Calculated properties

Within HSE06 + SOC, L21 Ru₂NbAl is found to have a conduction-band effective mass of 0.19 m_e.

Within PBEsol+DMFT at 600 K with a fixed double counting, paramagnetic, Ni₅In (space group P6/mmm) is found to have an energy gap from paramagnetic DMFT of 0.0 eV, a DMFT mass enhancement of 1.86, a Sommerfeld parameter γ per f.u. in dynamical mean-field theory (DMFT) of 49.5 mJ/(mol K²), a largest DMFT instantaneous on-site magnetic moment (z component) of 1.03 μ_B and a largest persistent on-site moment along one axis in the paramagnetic DMFT solution of 0.28 μ_B.

YIr₅Si₂ (space group Immm) was studied in DFT-r2SCAN, where its volume per atom equals 15.7 A^3/atom.

Within r2SCAN+U, Pb₂Cu(AsO₄)₂ (space group C2/m) is found to have a distance to the convex hull of 17 meV/atom, a calculated density of 6.10 g/cm3 and a formation energy with SOC of -1.354 eV per atom.

A (100)-oriented surface of Zn₅S₄Te (space group I-4) (thickness t = 17.4 Å) was studied in HISS, where its surface EA equals 3.64 eV.

Within DFT-PBEsol, Ti₃VC₂P₂ (space group P3m1) is found to have a volume per atom of 11.8 A^3/atom.

Positive charge carriers (holes) in Mo₃Se₄S₂ (space group P3m1) was studied in r2SCAN + SOC (remark: The undoped crystal's own electrons and holes change the coefficient by 10 μV/K or more up to 10¹⁸ per cm³ at 600 K and up to 10¹⁹ at 900 K, and the second set's often at heavier doping and lower temperature too. Those values, of which some even have their sign reversed, hang on the gap, and on giving electrons and holes the same relaxation time. r2SCAN usually makes a gap too narrow. HSE06 gives these bands a gap of 0.83 eV), where its thermoelectric power at 900 K and a carrier density of 1e+18 cm⁻³ equals -64 μV/K, its thermoelectric power at 900 K and a carrier density of 1e+19 cm⁻³ equals 217 μV/K, its thermoelectric power at 900 K and a carrier density of 1e+20 cm⁻³ equals 299 μV/K and its thermoelectric power at 900 K and a carrier density of 1e+21 cm⁻³ equals 138 μV/K.

Li substituting for Ag (next to 10 Ag and 2 Pt) in PtAg8 (space group I4/mmm) (1 in 24) was studied in DFT-HSE06, where its mean density of states in a window of roughly ±0.4 eV centred on E_F equals 0.190 states/eV per atom.

Within DFT-PBEsol, Sr2Mn3As2O2 (space group I-4m2) (on the lattice of Ba2Mn3As2O2) is found to have a lowest optical phonon frequency at Γ (imaginary shown as negative) of 64.88 cm-1.

A missing S atom in Sc₃InS₆ (space group R3) (9b (0.0 0.69 0.6), allowed μ_i giving the lowest defect E_form) was studied in r2SCAN with HSE06 band edges (remark: further charges may be stable), where its charge-state +2 formation energy (E_F at the VB maximum) equals -1.08 eV, its charge-state +1 formation energy (E_F at the VB maximum) equals 0.87 eV and its charge-state 0 formation energy (E_F at the VB maximum) equals 2.24 eV.

Y₃CP (space group Cmcm) was studied in DFT-r2SCAN, where its d ln μ/d ln V of the magnetic moment μ equals 0.18 and its bulk modulus −V(∂P/∂V) equals 89.3 GPa.

MnCo₅Ga₂ (space group I4/mmm) (-1% biaxial strain parallel to (110)) was studied in PBEsol+DMFT, where its max. long-lived d moment (PM state) equals 3.239 μ_B and its largest unscreened (instantaneous) d-shell local moment equals 3.471 μ_B.